Simulation summary

LiFeSiO4 (Pc)
functional: r²SCAN+U
elastic tensor component C46: -0.4 GPa

BaRh2Zn3 (Cmcm, orthorhombic)
functional: r2SCAN
elastic tensor component C11: 106 GPa
elastic tensor component C12: 68.6 GPa
elastic tensor component C13: 49.3 GPa
elastic tensor component C22: 125 GPa
elastic tensor component C23: 87.2 GPa
elastic tensor component C33: 140 GPa

Tb3Cu4Si4 (Immm, orthorhombic)
functional: r2SCAN
elastic tensor component C11: 224 GPa
elastic tensor component C12: 75.6 GPa
elastic tensor component C13: 57.6 GPa
elastic tensor component C22: 207 GPa
elastic tensor component C23: 51.7 GPa
elastic tensor component C33: 234 GPa

ZnInF6 (R-3)
functional: r2SCAN
elastic tensor component C15: -8.1 GPa